DFT results

1. NaNbO2 (P63/mmc), (0001) surface: r2SCAN+rVV10 surface ionization energy 2.82 eV
2. La2BiCuS5 (Pnma): HSE06 + spin-orbit coupling ratio of a-axis electrical conductivity to relaxation time at 900 K without doping 0.00042 ×10¹⁸ per Ω m s, intrinsic electrical conductivity in the b direction divided by the relaxation time at 900 K 0.00061 ×10¹⁸ per Ω m s, relaxation-time-normalized electrical conductivity of the undoped crystal parallel to the c axis at 900 K 0.00019 ×10¹⁸ per Ω m s
3. crystalline Ag₃Cd electrode on a-HfO₂, with 4.5 O/nm² at the interface: r2SCAN meta-GGA (remark: a learned potential made the glass) work function of the metal surface exposed by separating the interface 5.185 eV, unrelaxed Wad 2.965 J/m^2
4. CuPdTi₂ (I4/mmm, #139): r2SCAN meta-GGA reflectivity at 450 nm 46 %, reflectivity at 550 nm 46 %, reflectivity at 633 nm 57 %, reflectivity at 650 nm 59 %
5. SrRh2Ga3 (Cmcm): r2SCAN meta-GGA hyperbolic bandwidth 0.00 eV, mean imaginary dielectric constant ε₂ due to interband transitions at wavelengths of 800 to 2500 nm 41
6. GaMg₃Sr₄ (P4/mmm, #123): r2SCAN meta-GGA small-sphere absorption in water over the 400–700 nm range 35 μm²/μm³, small-sphere absorption in water over the 700–1350 nm range 8.4 μm²/μm³
7. ZnBi₄O₉ (P2/c, #13): r2SCAN meta-GGA elastic stiffness constant C11 132 GPa, elastic stiffness constant C12 63.4 GPa, elastic stiffness constant C13 68.2 GPa, elastic stiffness constant C22 142 GPa, elastic stiffness constant C23 66.6 GPa, elastic stiffness constant C33 142 GPa
8. Y2RhGe3 (Pmm2): r2SCAN meta-GGA reflectivity at 450 nm 47 %, reflectivity at 550 nm 53 %, reflectivity at 633 nm 53 %, reflectivity at 650 nm 53 %
9. In₃W₂Sc₄C₃ (C2/c, #15): r2SCAN meta-GGA bandgap calculated with spin–orbit coupling (SOC) 0.00 eV
10. PtK₂Se₂ (Cmc2₁, #36): DFT-LDA electron effective mass m* 0.58 m0
11. TcSi₂₄O₄₇ (P1, #1): r2SCAN meta-GGA (remark: the magnetic order is undecided) net spin moment 0.04 μB/atom
12. cubic Laves phase Co₂Sc(110) surface, half a plane of Co termination above ScCo: r2SCAN meta-GGA surface energy averaged over both terminations 2.17 J/m^2, mean tensile surface stress averaged over in-plane directions 0.9 N/m
13. HfSiO₄, V_O-mediated S_O diffusion, zircon-type, neutral charge state: r2SCAN meta-GGA (remark: At the highest saddle the closed shell isn't the lowest electronic state; this method missed its lab check) migration energy for three-dimensional diffusion 4.12 eV
14. BaPaTaO6 (P-31c): r2SCAN meta-GGA volume per atom 17.2 Å3/atom
15. VCsO₃ (Pbcm, #57), on the r2SCAN structure: r2SCAN with independent particles and HSE06's gap, where absorption reaches 1 per μm theoretical optical energy gap 4.76 eV [experimental value: optical gap 3.4 eV (approximate absorption edge)]
16. Al₂Rh₂La (I4/mmm, #139): r2SCAN meta-GGA small-sphere absorption in water over the 400–700 nm range 16 μm²/μm³, small-sphere absorption in water over the 700–1350 nm range 5.6 μm²/μm³
17. BaLi₂GeTe₄ (I-42m, #121): r2SCAN+rVV10 net spin moment 0.00 μB/atom
18. tetragonal SiS₂, S vacancy: r2SCAN with HSE06 band edges ZPL for capture of a valence-band hole (initial charge state -1) 3.37 eV, lattice relaxation energy for hole capture by the -1 charge state 0.76 eV, average vibrational quantum for hole capture by a center of charge -1 31 meV, lower-bound Huang-Rhys factor for capture of a hole by the defect with charge -1 24.5, classical barrier height Eb for nonradiative h⁺ capture at q = -1 2.26 eV, vertical emission energy for radiative hole capture by the -1 state 2.62 eV
19. SnGe3Se4 (Pm): r2SCAN+rVV10 and r2SCAN position of the strongest Raman peak 153 cm⁻¹, percent area of the most intense Raman band 17, Raman efficiency dS/dΩ of the most intense line 17000 ×10⁻⁹ per cm per sr, combined scattering efficiency of all Raman-active modes 100000 ×10⁻⁹ per cm per sr, orientationally averaged clamped-ion permittivity 13.53
20. Sr2MgPd4Ga3 (P-4m2): r2SCAN meta-GGA unscreened plasma frequency 4.83 eV, root-mean-square Fermi velocity 6.32 ×10⁵ m/s, electrical resistivity times electron MFP 13.9 ×10⁻¹⁶ Ω m², smallest principal plasma frequency 4.41 eV, largest principal value of ωp 5.03 eV, resistivity × MFP along the best axis 12.2 ×10⁻¹⁶ Ω m²
21. In2GaP3 (I-4m2), at 2 GPa: HSE06 hybrid DFT theoretical E_gap 1.79 eV
22. Pt₂YLaSi₂ (P-3m1, #164): r2SCAN meta-GGA real permittivity ε′ at 633 nm -7.8, imaginary part of the dielectric constant at a wavelength of 633 nm 10
23. ScKGe₂O₆ (C2/c, #15): r2SCAN meta-GGA density 4.10 g/cm³, ΔE vs. competing phases -17 meV per atom, cohesive energy (E_coh) 5.40 eV/atom
24. TlBrF2 (C2/m): r2SCAN meta-GGA r2SCAN Eg w/o SOC 1.84 eV
25. SnGa₈Ca₄Ge₃ (I4/mmm, #139): r2SCAN meta-GGA (remark: doubtful: the cell and its end members may not have kept one structure) mixing enthalpy with respect to P4/mmm CaGa₂Sn and P4/mmm CaGa₂Ge 0.837 meV per atom
26. Ga₂CdBr₂Cl₆ (P-3, #147): HSE06 hybrid DFT theoretical smallest direct gap 3.52 eV, bandgap calculated with spin–orbit coupling (SOC) 3.22 eV
27. DyMgSn (I4/mmm): r2SCAN meta-GGA electron–phonon coupling constant λ 0.21, percentage of the electron-phonon coupling constant λ from the three lowest branches 19 %, Tc (superconducting, no 4f moments) 0.00 K, Tc (anisotropic gap, no 4f moments) 0.00 K, γ (with electron-phonon mass enhancement) 3.0 mJ/(K² mol of formula units), D(EF) including both spins 0.35 per eV per atom
28. La2VRh3As4 (P-4m2): r2SCAN meta-GGA logarithmic derivative of the magnetic moment with respect to volume 0.93, bulk modulus 128 GPa
29. TiTaAl6 (P4/mmm): r2SCAN meta-GGA net spin moment 0.00 μB/atom
30. Hg2PbBi5 (Cm), +2.4% biaxial strain in the (010) plane: OFR2 mean density of states in a window of roughly ±0.2 eV centred on EF 0.482 states/eV per atom
31. CsK2WF6 (P21/c): r2SCAN+U theoretical smallest direct gap 2.98 eV, bandgap calculated with spin–orbit coupling (SOC) 2.82 eV
32. 1L-SnS/1L-arsenene: r2SCAN+rVV10 with HSE06 band edges CBO (SnS relative to arsenene) 0.542 eV